DFT results

* Nb1 Si6 V2 (C222): r2SCAN meta-GGA energy above hull 28 meV/atom, cohesive energy 5.32 eV/atom, states at Fermi level 0.50 per eV per atom, unenhanced Sommerfeld coefficient 10.53 mJ/(mol K²), density 5.06 g/cm³
* VCrCo2 (P4/mmm): r2SCAN meta-GGA energy above hull 52 meV/atom, cohesive energy 4.43 eV/atom, states at Fermi level 0.66 per eV per atom, unenhanced Sommerfeld coefficient 6.24 mJ/(mol K²), density 7.76 g/cm³
* Ba3 Ga4 Rh2 (C2/m): r2SCAN meta-GGA energy above hull 90 meV/atom, cohesive energy 3.69 eV/atom, states at Fermi level 0.63 per eV per atom, unenhanced Sommerfeld coefficient 13.32 mJ/(mol K²), density 6.30 g/cm³
* Au1 Sn3 Te2 (I4/mmm): r2SCAN+rVV10 energy above hull 77 meV/atom, cohesive energy 3.36 eV/atom, states at Fermi level 0.35 per eV per atom, unenhanced Sommerfeld coefficient 5.04 mJ/(mol K²), density 8.00 g/cm³, formation energy with spin-orbit coupling -0.148 eV/atom
* La3 Mg4 Zn4 (Immm): r2SCAN meta-GGA energy above hull 55 meV/atom, cohesive energy 2.47 eV/atom, states at Fermi level 0.88 per eV per atom, unenhanced Sommerfeld coefficient 22.8 mJ/(mol K²), density 4.86 g/cm³
* Al8 Rh2 Zn1 (C2/m): r2SCAN meta-GGA energy above hull 51 meV/atom, cohesive energy 4.20 eV/atom, states at Fermi level 0.21 per eV per atom, unenhanced Sommerfeld coefficient 5.4 mJ/(mol K²), density 4.82 g/cm³
* Ba2Ru2Ge2C (C2/m): r2SCAN meta-GGA energy above hull 0.0 meV/atom, cohesive energy 5.06 eV/atom, states at Fermi level 0.32 per eV per atom, unenhanced Sommerfeld coefficient 5.25 mJ/(mol K²), density 6.53 g/cm³
* Au2 Pb1 Sr2 (Cmmm): r2SCAN meta-GGA energy above hull 0.0 meV/atom, cohesive energy 3.42 eV/atom, states at Fermi level 0.48 per eV per atom, unenhanced Sommerfeld coefficient 5.60 mJ/(mol K²), density 9.01 g/cm³, formation energy with spin-orbit coupling -0.771 eV/atom
* B1 Pd6 Si1 Sr2 (R$\bar{3}$m): r2SCAN meta-GGA energy above hull 26 meV/atom, cohesive energy 4.56 eV/atom, states at Fermi level 0.37 per eV per atom, unenhanced Sommerfeld coefficient 8.6 mJ/(mol K²), density 7.82 g/cm³
* Co2 V1 Zn1 (P4/mmm): r2SCAN meta-GGA energy above hull 42 meV/atom, cohesive energy 4.01 eV/atom, states at Fermi level 0.61 per eV per atom, unenhanced Sommerfeld coefficient 5.72 mJ/(mol K²), density 8.24 g/cm³
* La7AsCl12 (R-3): r2SCAN+rVV10 energy above hull 71 meV/atom, cohesive energy 4.85 eV/atom, states at Fermi level 0.28 per eV per atom, unenhanced Sommerfeld coefficient 13.0 mJ/(mol K²), density 3.91 g/cm³
* W3Mn3B4 (Amm2): r2SCAN meta-GGA energy above hull 13 meV/atom, cohesive energy 6.24 eV/atom, states at Fermi level 0.29 per eV per atom, unenhanced Sommerfeld coefficient 6.9 mJ/(mol K²), density 12.29 g/cm³, formation energy with spin-orbit coupling -0.390 eV/atom
* Mg3 Rh1 Sn1 (Cmcm): r2SCAN meta-GGA energy above hull 2 meV/atom, cohesive energy 3.16 eV/atom, states at Fermi level 0.40 per eV per atom, unenhanced Sommerfeld coefficient 4.75 mJ/(mol K²), density 5.02 g/cm³, formation energy with spin-orbit coupling -0.395 eV/atom
* Ge3 Se4 (C2/m): r2SCAN meta-GGA energy above hull 133 meV/atom, cohesive energy 3.25 eV/atom, states at Fermi level 0.33 per eV per atom, unenhanced Sommerfeld coefficient 5.46 mJ/(mol K²), density 5.50 g/cm³
* Y3Sc7Ir4 (C2/m): r2SCAN meta-GGA energy above hull 107 meV/atom, cohesive energy 5.58 eV/atom, states at Fermi level 1.14 per eV per atom, unenhanced Sommerfeld coefficient 37.5 mJ/(mol K²), density 7.21 g/cm³, formation energy with spin-orbit coupling -0.649 eV/atom
* Fe1 Mn3 Si4 Y2 (P$\bar{4}$m2): r2SCAN meta-GGA energy above hull 0.0 meV/atom, cohesive energy 4.75 eV/atom, states at Fermi level 0.56 per eV per atom, unenhanced Sommerfeld coefficient 13.2 mJ/(mol K²), density 5.19 g/cm³
* Ag2 Ir1 La3 (Cmmm): r2SCAN meta-GGA energy above hull 56 meV/atom, cohesive energy 4.55 eV/atom, states at Fermi level 0.83 per eV per atom, unenhanced Sommerfeld coefficient 11.82 mJ/(mol K²), density 8.81 g/cm³, formation energy with spin-orbit coupling -0.436 eV/atom
* Si2 W1 Zr2 (P4/mbm): r2SCAN meta-GGA energy above hull 27 meV/atom, cohesive energy 6.51 eV/atom, states at Fermi level 0.28 per eV per atom, unenhanced Sommerfeld coefficient 3.35 mJ/(mol K²), density 8.24 g/cm³, formation energy with spin-orbit coupling -0.770 eV/atom
* Ag7 As1 (Fm$\bar{3}$m): r2SCAN meta-GGA energy above hull 69 meV/atom, cohesive energy 2.80 eV/atom, states at Fermi level 0.23 per eV per atom, unenhanced Sommerfeld coefficient 4.32 mJ/(mol K²), density 9.85 g/cm³
* As2 Br2 Cl1 Hg6 (P$\bar{1}$): r2SCAN+rVV10 energy above hull 95 meV/atom, cohesive energy 1.59 eV/atom, states at Fermi level 0.10 per eV per atom, unenhanced Sommerfeld coefficient 2.6 mJ/(mol K²), density 8.58 g/cm³, formation energy with spin-orbit coupling -0.230 eV/atom
* Cr2 Ni1 Ru1 (I4/mmm): r2SCAN meta-GGA energy above hull 83 meV/atom, cohesive energy 4.40 eV/atom, states at Fermi level 1.05 per eV per atom, unenhanced Sommerfeld coefficient 9.88 mJ/(mol K²), density 8.79 g/cm³
* Ag5 Au6 Sb1 (Immm): r2SCAN meta-GGA energy above hull 47 meV/atom, cohesive energy 3.15 eV/atom, states at Fermi level 0.26 per eV per atom, unenhanced Sommerfeld coefficient 7.2 mJ/(mol K²), density 14.14 g/cm³, formation energy with spin-orbit coupling -0.021 eV/atom
* Ca2Ni4IrGe3 (P-4m2): r2SCAN meta-GGA energy above hull 86 meV/atom, cohesive energy 4.59 eV/atom, states at Fermi level 0.88 per eV per atom, unenhanced Sommerfeld coefficient 20.7 mJ/(mol K²), density 7.53 g/cm³, formation energy with spin-orbit coupling -0.437 eV/atom
* LuMo6Se8 (R-3): r2SCAN meta-GGA energy above hull 33 meV/atom, cohesive energy 4.69 eV/atom, states at Fermi level 0.49 per eV per atom, unenhanced Sommerfeld coefficient 17.2 mJ/(mol K²), density 7.52 g/cm³